DFT results

| crystal | symmetry | functional | result |
|---|---|---|---|
| Ac1 O6 Sc1 Te1 | P312, #149 | MACE-MPA-0 (machine-learned potential) | cell volume V (Z = 1) 136.0 Å³ |
| C₄H₈N₂S₂ | C2/c, #15 | HSE06+D3 | cell volume V (Z = 4) 619.9 Å³ |
| Ga1 La1 O1 Se2 | Pca2₁, #29 | HSE06 | cell volume V 440.5 Å³; number of atoms in the cell 20 |
| V3Mn5Co3Zn | P3m1 | SevenNet-l3i5 (machine-learned potential) | cell volume V 141.1 Å³; number of atoms in the cell 12; volume per atom 11.76 Å³ |
| B12 La1 Pb1 | P4/mmm, #123 | PBEsol | cell volume V 144.4 Å³; number of atoms in the cell 14 |
| Ge1 O8 Si3 | Fmm2, #42 | rigid-ion Morse (force field) | cell volume V 892.8 Å³; number of atoms in the cell 48 |
| S7 Se1 Zn8 | P3m1, #156 | vdW-DF2 | cell volume V 349.1 Å³; number of atoms in the cell 16 |
| kesterite AgCuZnSnSe₄ | - | r2SCAN | cell volume V (Z = 2) 394.6 Å³ |